Calculated properties

cubic Rb4ClBr3 [Pm-3m] (+2.4% [110] uniaxial strain) was studied in PBEsol, where its lowest Γ-point phonon frequency excluding acoustic modes (imaginary reported as negative) equals 30.80 cm^-1.
tetragonal Nb5H4 [I4/m] was studied in r2SCAN, where its average Bader volume of Nb equals 16.6 Å³ and its average Bader volume of H equals 4.7 Å³.